Computed values

- Ge₂S₃Se₅Sn₂ (Pm): r²SCAN+rVV10 unit-cell volume (12 atoms) 283.6 Å³
- Ga₂Ge₂O₇ (C2/c): DFT (PBEsol) unit-cell volume 531.2 Å³, number of atoms in the cell 44, volume per atom 12.07 Å³
- Ca₂N₃P (Cmce): hybrid DFT (HSE06) unit-cell volume 600.6 Å³, number of atoms in the cell 48, volume per atom 12.51 Å³
- Zr3Ti2Pt3 (P63/mcm): DFT (r2SCAN) unit-cell volume 294.2 Å³, number of formula units Z 2, volume per atom 18.39 Å³